Calculated properties

## orthorhombic ordered Hf₃Al₀.₅Ga₀.₅N [Amm2]
DFT-PBEsol results
ΔEf: -1.10 eV/atom

## wolframite-type scandium tantalate (110) surface, t_film = 11.0 Å
DFT (LDA) results
remark: doubtful: it includes the strain energy of another functional's geometry
surface energy: 1.72 J/m²

## Mg3TeSe2 [Cc], F on Te's site, in the growth that favours it most
r2SCAN+rVV10 with HSE06 band edges results
E_f(q = +1, EF = E_VBM): -0.27 eV
E_f(q = 0, EF = E_VBM): 2.17 eV
E_f(q = -1, EF = E_VBM): 4.86 eV

## monoclinic PdSnS₂Te [C2/m]
hybrid DFT (HSE06) results
calculated smallest direct gap: 1.853 eV